Simulation summary

## cubic ScCo4Zn (F-43m)
r2SCAN+SOC results
local orbital moment on Sc for spin quantisation along the a axis: -0.012 Bohr magnetons
local orbital moment on Co for spin quantisation along the a axis: 0.079 Bohr magnetons

## TiMn2 (P63/mmc)
r2SCAN+SOC results
local orbital moment on Ti for spin quantisation along the a axis: -0.006 Bohr magnetons
Ti orbital moment for magnetization along [120]: -0.005 Bohr magnetons